First-principles data

Task: estimate the r2SCAN+U result for ScTi3O6 in P21/m.
Answer: highest magnetic moment on any atom 0.72 μB and magnetization 0.00 T